Simulation summary

DFT-r2SCAN gives the Mg-Ti-Zr compound Mg2Ti2Zr (space group I4/mmm, tetragonal) a N(E) within ~0.2 eV of EF of 0.824 states/eV per atom.

HSE12s gives Ba2SrZn (space group P4/mmm) a N(E) within ~0.2 eV of EF of 1.266 states/eV per atom and a mean carrier speed at the Fermi energy of 2.052 10⁵ m/s.

WC predicts that the Rh-Cu-Al compound RhCuAl2 (space group Fm-3m, cubic) has a N(E) within ~0.2 eV of EF of 0.351 states/eV per atom and a mean carrier speed at the Fermi energy of 8.511 10⁵ m/s.

DFT-HSE06 gives the Sr-Pt-Zn compound SrPtZn (space group P4/nmm, tetragonal) a N(E) within ~0.2 eV of EF of 0.282 states/eV per atom.